Calculated properties

Q: What does PET-OMat-S (machine-learned potential) give for TiNbRu2 (Cmcm)?
A: The unit cell volume is 246.1 Å³ and the number of formula units Z is 4.

Q: What does DFT (PBEsol) give for Sc$_{4}$Pd$_{4}$AgAu$_{3}$ (No. 44)?
A: The unit cell volume is 410.9 Å³ and the number of formula units Z is 2.

Q: What does DFT (r2SCAN) give for TiVN$_{3}$ (No. 9)?
A: The unit cell volume (Z = 4) is 298.8 Å³.

Task: estimate the DFT (LDA) result for Td-tungsten(IV) selenide.
Answer: unit cell volume 241.6 Å³ and number of formula units Z 4

Q: What does PET-OMat-S (machine-learned potential) give for HfRhPdCu (Pmmm)?
A: The unit cell volume (Z = 1) is 60.54 Å³.

Task: estimate the r2SCAN+rVV10 result for Mg3ZnGe4As8 (P-4).
Answer: unit cell volume 382.4 Å³ and number of formula units Z 1

Task: estimate the DFT (r2SCAN) result for Rb3GeO3 (C2/m).
Answer: unit cell volume (Z = 4) 579.9 Å³

Q: What does SevenNet-l3i5 (machine-learned potential) give for AuAg$_{3}$In (No. 160)?
A: The unit cell volume (hexagonal axes) is 288.3 Å³ and the number of atoms in the cell is 15.

Task: estimate the DFT (r2SCAN) result for Cu$_{2}$In$_{4}$SbPSe$_{4}$ (No. 21).
Answer: unit cell volume (Z = 2) 634.4 Å³

Q: What does DFT (PBE) give for ferroelectric lithium metatantalate?
A: The unit cell volume (hexagonal axes) is 325.6 Å³, the number of atoms in the cell is 30 and the volume per atom is 10.85 Å³.

Q: What does DFT (r2SCAN) give for Fe3Al2Si (P-3m1)?
A: The unit cell volume (6 atoms) is 67.14 Å³.

Q: What does hybrid DFT (HSE06) give for MoPt$_{2}$Al$_{4}$ (No. 166)?
A: The unit cell volume (hexagonal axes, Z = 3) is 325.8 Å³.

Task: estimate the DFT (r2SCAN) result for hafnium monosilicide (No. 63).
Answer: unit cell volume 134.6 Å³ and number of formula units Z 4

Task: estimate the r2SCAN+rVV10 result for Hf2TiS4Se2 (Cm).
Answer: unit cell volume (18 atoms) 402.8 Å³

Task: estimate the SevenNet-0 (machine-learned potential) result for La$_{2}$Sb (No. 139).
Answer: unit cell volume (Z = 4) 394.6 Å³ and volume per atom 32.88 Å³

Q: What does PET-MAD-S 1.6 (machine-learned potential) give for hcp elemental cadmium (remark: doubtful: it relaxed to a cell whose proportions differ from the given one's by over 8%)?
A: The unit cell volume (2 atoms) is 44.54 Å³ and the volume per atom is 22.27 Å³.

Task: estimate the DFT (PBE) result for KSmTe$_{2}$ (No. 166).
Answer: unit cell volume (hexagonal axes) 448.0 Å³ and number of formula units Z 3

Task: estimate the DFT (r2SCAN) result for dimercury oxide (No. 224).
Answer: unit cell volume (6 atoms) 140.0 Å³ and volume per atom 23.33 Å³

Q: What does DFT (r2SCAN) give for barium titanium trisulfide (No. 194)?
A: The unit cell volume is 460.0 Å³ and the number of formula units Z is 4.

Task: estimate the MACE-MPA-0+D3(BJ) (machine-learned potential) result for GaSbSe$_{2}$Te (No. 160).
Answer: unit cell volume (hexagonal axes) 378.7 Å³, number of atoms in the cell 15 and volume per atom 25.25 Å³

Q: What does PBE+U give for strontium titanium trioxide (No. 38) (remark: doubtful)?
A: The unit cell volume is 123.8 Å³, the number of atoms in the cell is 10 and the volume per atom is 12.38 Å³.

Q: What does HSEsol give for calcium ferrite-type MgAl2O4 (Pnma)?
A: The unit cell volume (28 atoms) is 234.4 Å³.

Task: estimate the DFT (LDA) result for SrPbBr4 (P2/m).
Answer: unit cell volume (6 atoms) 191.4 Å³

Q: What does DFT (r2SCAN) give for Tm$_{2}$H$_{4}$S (No. 166)?
A: The unit cell volume (hexagonal axes, 21 atoms) is 234.2 Å³.

Q: What does DFT (PBEsol) give for rubidium tin triiodide (No. 221)?
A: The unit cell volume is 232.2 Å³ and the number of atoms in the cell is 5.

Task: estimate the vdW-DF3-opt2 result for Pb$_{2}$TeI$_{2}$ (No. 166).
Answer: unit cell volume (hexagonal axes) 585.6 Å³ and number of atoms in the cell 15

Q: What does HSE06+D3 give for HfZr$_{2}$S$_{6}$ (No. 162)?
A: The unit cell volume is 207.0 Å³, the number of formula units Z is 1 and the volume per atom is 23.00 Å³.

Task: estimate the DFT (r2SCAN) result for Ac3CrN5 (I4/mcm).
Answer: unit cell volume (Z = 4) 584.3 Å³

Q: What does SevenNet-l3i5 (machine-learned potential) give for TiZr$_{2}$N$_{3}$ (No. 164)?
A: The unit cell volume (Z = 1) is 68.38 Å³ and the volume per atom is 11.40 Å³.

Q: What does hybrid DFT (HSE06) give for Ga6P5As (P31m)?
A: The unit cell volume is 249.5 Å³ and the number of atoms in the cell is 12.

Q: What does DFT (PBE) give for LaAlO3 (P3m1)?
A: The unit cell volume (5 atoms) is 68.85 Å³ and the volume per atom is 13.77 Å³.

Q: What does AM05 give for B1 scandium(III) nitride?
A: The unit cell volume (8 atoms) is 89.47 Å³.